Simulation summary

We ran DD-RSH-CAM on a substitutional aluminum impurity at the silicon site in ordered Ge₀.₇₅Si₀.₂₅O₂ [P3₂21, #154] (remark: further charges may be stable) and found that its acceptor ionization energy (0/-) is 3.49 eV and its (0/-) acceptor level below the conduction band is 5.60 eV.
When the vacancy-fluorine pair (V_Zr–F_O) in monoclinic zirconium(IV) oxide [P2₁/c, #14] is calculated with DFT-HSE06 (remark: the host may rearrange around F_O–v_Zr(+1); the host may rearrange around F_O–v_Zr(0); F_O–v_Zr can rearrange into a lower defect), the (+/0) donor level above the valence band is 1.42 eV and the donor ionization energy (+/0) is 3.79 eV.
When a substitutional hydrogen impurity at the oxygen site in glassy La₂Si₂O₇ (average over sites) is calculated with DFT-HSE06 (remark: this method failed its lab check; a learned potential made the glass), the (+/0) donor level above the valence band is 5.08 eV, the donor ionization energy (+/0) is 0.76 eV, the acceptor ionization energy (0/-) is 3.90 eV, the (0/-) acceptor level below the conduction band is 1.93 eV, the (+/-) transition level above the valence band is 4.49 eV and the (+/-) transition level below the conduction band is 1.34 eV.
We ran DFT-HSE06 on a scandium-site vacancy in ScInO₃ [R3̄, #148] and found that its (3+/2+) triple donor level above the valence band is 0.99 eV, its (3+/2+) triple donor level below the conduction band is 3.88 eV, its (2+/+) double donor level above the valence band is 1.06 eV, its (2+/+) double donor level below the conduction band is 3.82 eV, its (+/-) transition level above the valence band is 1.67 eV and its (+/-) transition level below the conduction band is 3.21 eV.
When a substitutional fluorine impurity at the oxygen site in Bi₆ZnO₇(PO₄)₂ [C2, #5] (direct coordinates 0.07 0.91 0.71, Wyckoff symbol 4c) is calculated with r2SCAN with HSE06 band edges, the (+/-) transition level above the valence band is 3.66 eV and the (+/-) transition level below the conduction band is 0.40 eV.
We ran DFT-HSE06 on the vacancy-carbon pair (V_P–C_P) in ZB indium monophosphide (remark: at or just beyond a band edge in HSE06) and found that its (0/2-) transition level above the valence band is 1.41 eV and its (0/2-) transition level below the conduction band is -0.06 eV.
We ran DFT-HSE06 on P vacancy in MgHgSn2P4 [I-4] and found that its (+/0) donor level above the valence band is 0.65 eV, its donor ionization energy (+/0) is 0.70 eV, its acceptor ionization energy (0/-) is 0.90 eV and its (0/-) acceptor level below the conduction band is 0.45 eV.
We ran DFT-HSE06 on a substitutional silicon impurity at the aluminum site in AgMg₂AlTe₄ [I4̄2m, #121] and found that its (+/0) donor level above the valence band is 1.77 eV, its donor ionization energy (+/0) is 0.90 eV, its acceptor ionization energy (0/-) is 1.92 eV and its (0/-) acceptor level below the conduction band is 0.76 eV.
When Hf on In's site next to interstitial F in InGaZnO4 [P2/m] (an ordered alloy) is calculated with DFT-HSE06 (remark: the host may rearrange around Hf_In–F_i(+1); Hf_In–F_i can rearrange into a lower defect), the (+/0) donor level above the valence band is 0.75 eV and the donor ionization energy (+/0) is 2.23 eV.
When the vacancy-vacancy pair (V_O–V_O) in m-hafnium(IV) oxide is calculated with DFT-HSE06, the (2-/3-) triple acceptor level above the valence band is 5.61 eV and the (2-/3-) triple acceptor level below the conduction band is 0.08 eV.
We ran DD-RSH-CAM on an oxygen-site vacancy in anatase (titanium(IV) oxide) (remark: further charges may be stable) and found that its (2+/0) transition level above the valence band is 4.47 eV and its (2+/0) transition level below the conduction band is 0.17 eV.
When the vacancy-sodium pair (V_O–Na_Zn) in wurtzite zinc monoxide [P6₃mc, #186] is calculated with DFT-r2SCAN, the (+/-) transition level above the valence band is 1.19 eV.
When a sulfur-site vacancy in BaAg₂S₂ [P3̄m1, #164] is calculated with DFT-HSE06 (remark: further charges may be stable), the (2+/0) transition level above the valence band is 1.09 eV and the (2+/0) transition level below the conduction band is 0.87 eV.
When a substitutional magnesium impurity at the gallium site in BiGaTeO₆ [P312, #149] is calculated with DFT-HSE06, the acceptor ionization energy (0/-) is 0.01 eV and the (0/-) acceptor level below the conduction band is 3.57 eV.
When a substitutional silver impurity at the niobium site in glassy Nb₂O₅ (average over sites) is calculated with DFT-HSE06 (remark: this method failed its lab check; a learned potential made the glass), the (3-/4-) transition level above the valence band is 2.24 eV, the (3-/4-) transition level below the conduction band is 2.07 eV, the (0/2-) transition level above the valence band is 1.93 eV, the (0/2-) transition level below the conduction band is 2.38 eV, the (-/3-) transition level above the valence band is 2.07 eV and the (-/3-) transition level below the conduction band is 2.24 eV.
When an oxygen-site vacancy in ruthenium tetracarbonyl (RuC₄O₄) [Ibam, #72] (on the 8j site with fractional coordinates 0.09, 0.4, 0) is calculated with DFT-HSE06, the acceptor ionization energy (0/-) is 1.23 eV, the (0/-) acceptor level below the conduction band is 1.88 eV, the (-/2-) double acceptor level above the valence band is 1.80 eV and the (-/2-) double acceptor level below the conduction band is 1.31 eV.
We ran r2SCAN with HSE06 band edges on a hafnium-site vacancy in strontium hafnium oxide (SrHfO₃) [Pnma, #62] (remark: further charges may be stable) and found that its (3-/4-) transition level above the valence band is 1.66 eV and its (3-/4-) transition level below the conduction band is 4.20 eV.
We ran DD-RSH-CAM on an indium-on-calcium antisite defect in Ca₃In₂Si₃O₁₂ [Ia3̄d, #230] (remark: further charges may be stable) and found that its (+/-) transition level above the valence band is 5.62 eV and its (+/-) transition level below the conduction band is 1.91 eV.
When a substitutional fluorine impurity at the selenium site in CuGa₂AsSe₂ [I4̄m2, #119] is calculated with DFT-HSE06, the (+/0) donor level above the valence band is 0.89 eV and the donor ionization energy (+/0) is 0.00 eV.
We ran r2SCAN+rVV10 with HSE06 band edges on the aluminum self-interstitial in zinc-blende aluminium antimonide and found that its (+/0) donor level above the valence band is 1.60 eV and its donor ionization energy (+/0) is 0.17 eV.
We ran r2SCAN with HSE06 band edges on a sodium-site vacancy in sodium metathioborate (NaBS₂) [R3̄c, #167] (remark: further charges may be stable) and found that its acceptor ionization energy (0/-) is 0.70 eV and its (0/-) acceptor level below the conduction band is 2.80 eV.
When a substitutional sulfur impurity at the phosphorus site in Cu₄SiP₈ [I4₁/a, #88] (site (0.09, 0.14, 0.37), multiplicity 16, Wyckoff letter f) is calculated with r2SCAN with HSE06 band edges, the (+/0) donor level above the valence band is 1.27 eV, the donor ionization energy (+/0) is 0.66 eV, the acceptor ionization energy (0/-) is 1.48 eV and the (0/-) acceptor level below the conduction band is 0.44 eV.
We ran DFT-HSE06 on hydrogen at an interstitial site in ordered Mg₀.₇₅Cd₀.₂₅Te [P4̄3m, #215] and found that its (+/-) transition level above the valence band is 1.42 eV and its (+/-) transition level below the conduction band is 1.34 eV.
When Sn on Sb's site in half-Heusler NbRuSb [F-43m] is calculated with DFT-HSE06, the acceptor ionization energy (0/-) is 0.00 eV and the (0/-) acceptor level below the conduction band is 1.02 eV.
When a substitutional lanthanum impurity at the calcium site in titanite-type CaGe₂O₅ [C2/c, #15] is calculated with DFT-HSE06, the (+/0) donor level above the valence band is 4.59 eV and the donor ionization energy (+/0) is 0.04 eV.
When Br on S's site in ZrS3 [P21/m] (site 2e at 0.74 0.25 0.45) is calculated with DFT-HSE06 (remark: further charges may be stable), the (+/0) donor level above the valence band is 1.86 eV and the donor ionization energy (+/0) is 0.12 eV.
We ran DFT-HSE06 on a sulfur-site vacancy in ordered AgTe₀.₅S₁.₅ [Cc, #9] (4a position with (x, y, z) = (0.26, 0.46, 0.68)) (remark: further charges may be stable) and found that its (2+/0) transition level above the valence band is 0.44 eV and its (2+/0) transition level below the conduction band is 1.83 eV.
When interstitial W in 4H-SiC [P63mc] is calculated with DFT-HSE06, the (4+/3+) transition level above the valence band is 0.15 eV, the (4+/3+) transition level below the conduction band is 2.99 eV, the (3+/2+) triple donor level above the valence band is 0.59 eV, the (3+/2+) triple donor level below the conduction band is 2.56 eV, the (2+/+) double donor level above the valence band is 1.21 eV and the (2+/+) double donor level below the conduction band is 1.93 eV.
We ran r2SCAN with HSE06 band edges on a sodium-on-barium antisite defect in NaBa₄Sb₃O₁₂ [Im3̄m, #229] (remark: further charges may be stable) and found that its acceptor ionization energy (0/-) is 0.80 eV and its (0/-) acceptor level below the conduction band is 2.79 eV.
When Gd on Zn's site in Mg2ZnN2 [I4/mmm] is calculated with DFT-HSE06 (remark: 4f levels left out), the (+/0) donor level above the valence band is 1.29 eV and the donor ionization energy (+/0) is 0.04 eV.
We ran r2SCAN+rVV10 with HSE06 band edges on a sulfur-on-tungsten antisite defect in tungsten sulfide selenide (WSeS) [P3̄m1, #164] and found that its acceptor ionization energy (0/-) is 0.76 eV, its (0/-) acceptor level below the conduction band is 0.63 eV, its (-/2-) double acceptor level above the valence band is 1.34 eV and its (-/2-) double acceptor level below the conduction band is 0.05 eV.
We ran r2SCAN+rVV10 with HSE06 band edges on a silver-site vacancy in K₃Ag₃As₂ [R3̄m, #166] and found that its acceptor ionization energy (0/-) is 0.77 eV and its (0/-) acceptor level below the conduction band is 0.87 eV.